{"compound": "LuRh3B2", "space_group": "P6/mmm", "method": "PET-MAD-S 1.6 (machine-learned potential)", "unit cell volume [Å³]": 76.72, "number of atoms in the cell": 6}
{"compound": "TbNiIrAs2", "space_group": "P4/nmm", "method": "r2SCAN", "volume of the unit cell [Å³]": 165.6, "number of formula units Z": 2}
{"compound": "Ir7Pd2", "space_group": "P-62m", "method": "r2SCAN", "cell volume V [Å³]": 130.3, "number of formula units Z": 1, "volume per atom [Å³]": 14.48}
{"compound": "Rb3RhO4", "space_group": "I4/mmm", "method": "r2SCAN", "volume of the conventional unit cell [Å³]": 313.9, "number of formula units Z": 2}
{"compound": "In3AlP4", "space_group": "P3m1", "method": "GFN1-xTB (tight binding)", "unit cell volume [Å³]": 201.3, "number of atoms in the cell": 8, "volume per atom [Å³]": 25.17}
{"compound": "ScCuGa", "space_group": "C2/m", "method": "r2SCAN", "unit-cell volume [Å³]": 196.9, "number of formula units Z": 4, "volume per atom [Å³]": 16.41}
{"compound": "Cu2HgSiS4", "space_group": "Pc", "method": "vdW-DF-cx", "volume of the conventional unit cell (Z = 2) [Å³]": 310.3}
{"compound": "Y4Co9Ni4Cu4Al3", "space_group": "P6/mmm", "method": "r2SCAN", "conventional cell volume [Å³]": 343.4, "number of atoms in the cell": 24}